{"formula": "tetragonal CsO2", "xc": "BLYP", "conventional cell volume (Z = 2) [Å³]": 155.5}
{"formula": "Sn4TaS6Se4", "sg": "#156", "xc": "r²SCAN+D3(BJ)-ATM+SOC", "conventional cell volume [Å³]": 356.0, "number of formula units Z": 1, "volume per atom [Å³]": 23.73}
{"formula": "C15 Rh2Sm", "xc": "AM05", "conventional cell volume (Z = 8) [Å³]": 420.2, "volume per atom [Å³]": 17.51}
{"formula": "TaLiO3", "sg": "#63", "xc": "DFT-PBEsol", "conventional cell volume (Z = 4) [Å³]": 278.6}
{"formula": "Sn", "sg": "#194", "xc": "PET-OMat-S (machine-learned potential)", "conventional cell volume [Å³]": 294.4, "number of atoms in the cell": 8, "volume per atom [Å³]": 36.80}
{"formula": "Ga3NPSb", "sg": "#156", "xc": "DFT-r2SCAN", "conventional cell volume [Å³]": 118.6, "number of atoms in the cell": 6, "volume per atom [Å³]": 19.76}
{"formula": "Hg2PbZn3S6", "sg": "#1", "xc": "DFT-PBEsol", "conventional cell volume (Z = 1) [Å³]": 277.8, "volume per atom [Å³]": 23.15}
{"formula": "CrO2", "sg": "#62", "xc": "r²SCAN+U", "conventional cell volume [Å³]": 124.9, "number of formula units Z": 4, "volume per atom [Å³]": 10.41}
{"formula": "TaN", "sg": "#186", "xc": "PET-MAD-S 1.6 (machine-learned potential)", "conventional cell volume (Z = 2) [Å³]": 51.42}
{"formula": "NbSc2SbO8", "sg": "#65", "xc": "r²SCAN+rVV10", "conventional cell volume [Å³]": 286.3, "number of formula units Z": 2, "volume per atom [Å³]": 11.93}
{"formula": "GaAgIrTi", "sg": "#216", "xc": "MACE-MPA-0 (machine-learned potential)", "conventional cell volume (Z = 4) [Å³]": 248.6}
{"formula": "RbAuBr3", "sg": "I4/mmm", "xc": "DFT-r2SCAN", "conventional cell volume (Z = 4) [Å³]": 674.6, "volume per atom [Å³]": 33.73}
{"formula": "HfZrNbN3", "sg": "P3m1", "xc": "DFT-r2SCAN", "conventional cell volume [Å³]": 68.75, "number of formula units Z": 1}
{"formula": "NiRuGe2", "sg": "#31", "xc": "MACE-MPA-0 (machine-learned potential)", "conventional cell volume [Å³]": 116.2, "number of formula units Z": 2, "volume per atom [Å³]": 14.52}
{"formula": "NH11F8", "sg": "#14", "xc": "r²SCAN+rVV10", "conventional cell volume [Å³]": 668.8, "number of formula units Z": 4}
{"formula": "Ti6BSi2", "sg": "#189", "xc": "DFT-r2SCAN", "conventional cell volume (Z = 1) [Å³]": 131.2}